We ran DFT-r2SCAN on WAg2Cu (P4/mmm) and found that its mass per unit volume is 12.56 g cm⁻³, its mean distance to the closest neighbouring atom is 2.717 Å, its unit cell dimension a is 2.717 Å, its c-axis length is 8.296 Å and its mean distance between the silver site and the 12 closest atoms is 2.792 Å.
When CaBi3 (Cmcm, No. 63) is calculated with r²SCAN+rVV10, the mass per unit volume is 8.82 g cm⁻³.
We ran r²SCAN+U on ZnMo2O4 (Fd-3m) and found that its mass per unit volume is 6.34 g cm⁻³ and its E_hull (compound itself excluded from the hull) is -16 meV/atom.
We ran DFT-r2SCAN on Eu3IrO7 (Cmcm) and found that its mass per unit volume is 8.61 g cm⁻³.